At the r2SCAN level, orthorhombic Rh₄IrZn intermetallic (space group Pmmm, no. 47) shows an enthalpy of formation of -0.1 eV per atom. According to r2SCAN+rVV10 with HSE06 band edges, the SnO(001) (P4/nmm)/PdSe₂(001) (Pbca) heterojunction has a VBO (SnO relative to PdSe₂) of 0.06 eV. According to r2SCAN, monoclinic CaCuAs₂O₇ (space group P2₁/c, no. 14) has a mean Ca on-site force constant of 105 N/m, a mean Cu on-site force constant of 208 N/m, a mean As on-site force constant of 769 N/m and a mean O on-site force constant of 272 N/m. At the r2SCAN level, monoclinic Na₄IrSbO₆ (space group C2, no. 5) shows an electron effective mass of 0.50 m_e. According to r2SCAN+rVV10, the LiTl(110) (Pm3̄m)/Ru(101̄1) (P6₃/mmc) interface, lattice match 4 has an interfacial work of separation of 2.70 J m⁻², a minimum interfacial distance of 2.60 Å and a ΔΦ (LiTl relative to Ru) of -1.24 eV. According to r2SCAN, monoclinic Hf₄V₂C₃S₃ (space group C2/c, no. 15) has a mean Bader effective charge Q_B of Hf of 1.91 e, a mean Bader effective charge Q_B of V of 1.36 e, a mean Bader effective charge Q_B of C of -2.12 e and a mean Bader effective charge Q_B of S of -1.34 e. At the r2SCAN+rVV10 level, monoclinic silver cadmium chloride (AgCdCl₄) (space group P2₁/c, no. 14) shows an enthalpy of formation of -1.0 eV per atom. In the lab, Ru2MnGa (Fm-3m) shows a = 5.992 Å (L21, 298 K). At the r2SCAN level, Heusler Ru₂MnGa (space group Fm3̄m, no. 225) shows a unit cell dimension a of 5.960 Å. At the r2SCAN level, cubic La₆Pt₁₃Al₄ intermetallic (space group Im3̄m, no. 229) shows a Re ε_r at 633 nm wavelength of -4.4 and an imaginary permittivity ε″ at 633 nm of 19. According to HSE06, Cl on the As site (Cl_{As}) (8-fold site) in monoclinic tungsten arsenide (WAs₂) (space group C2/m, no. 12) (site fraction 1/24) has a density of states within about 0.4 eV of the Fermi energy of 0.285 states/eV per atom. At the r2SCAN+rVV10 level, spinel CdIn2O4 (space group Fd-3m) shows an enthalpy of formation of -1.7 eV per atom. According to HSE06, monoclinic VH₂Cl₆ (space group C2, no. 5) has a size of the largest magnetic moment inside any vanadium atomic sphere of 0.88 μ_B. At the r2SCAN+U level, triclinic C₈H₈N₂Na₂O₁₄U (space group P1̄, no. 2) shows a C24 of -2.5 GPa, a C25 of -2.5 GPa, a C26 of -20.7 GPa, a C34 of -10.8 GPa, a C35 of -4.5 GPa and a C36 of -1.7 GPa. According to PBEsol, a two-dimensional (2D) nanosheet of BiSbSeTe₂ has an ionisation energy of 5.1 eV. At the r2SCAN+rVV10 with HSE06 band edges level, Al on Zn's site in Rb2Zn2AsP (space group P-6m2) (site 1f at 2/3 1/3 0.5, in the growth that favours it most) shows an E_form at the VBM (q = +1) of 0.15 eV, an E_form at the VBM (q = 0) of 1.08 eV and an E_form at the VBM (q = -1) of 2.67 eV. According to rev-vdW-DF2, Y2AgSn (space group Fm-3m) has a frequency of the lowest Γ-point optical mode (negative values denote imaginary frequencies) of 73.67 cm-1. At the r2SCAN+rVV10 with HSE06 band edges level, R-3m LaSb5O12(10-14) on P2/c ScTaO4(110) shows a VBO (LaSb₅O₁₂ relative to ScTaO₄) of 0.69 eV and a CBO (LaSb₅O₁₂ relative to ScTaO₄) of -0.40 eV. At the r2SCAN level, La2Co2Al (space group Cmmm) shows a mean Bader effective charge Q_B of La of 1.22 e, a mean Bader effective charge Q_B of Co of -0.86 e and a mean Bader effective charge Q_B of Al of -0.72 e. According to r2SCAN+U, triclinic Na₄Cu₂TiSnO₈ (space group P1̄, no. 2) has a shear elastic modulus of 64 GPa and a Young modulus of 160 GPa. According to r2SCAN+D4, tetragonal Ag₁₂Zn₃Al intermetallic (space group P4/mmm, no. 123) has a density of states within about 0.4 eV of the Fermi energy of 0.280 states/eV per atom. According to rev-vdW-DF2, monoclinic Hf₃Se₄Te₂ (space group C2/m, no. 12) (external pressure of 2 GPa) has a density of states within about 0.2 eV of the Fermi energy of 0.186 states/eV per atom. According to r2SCAN+U+rVV10, tetragonal MnInBr₂F (space group P4/mmm, no. 123) has a ΔE_hull of 41 meV atom⁻¹ and a volumetric mass density of 4.83 g/cm3. At the r2SCAN+rVV10 level, the (100) surface of YAgSn2Se4 (space group P2/m) (ending in half a plane of AgSn over 2 Se) shows an E_surf of 0.4 J m⁻². At the r2SCAN level, BaPd2As2 (space group I4/mmm) shows a root-mean-square displacement of Ba along one axis at 0 K of 0.037 Å, a root-mean-square displacement of Pd along one axis at 0 K of 0.041 Å and a root-mean-square displacement of As along one axis at 0 K of 0.042 Å.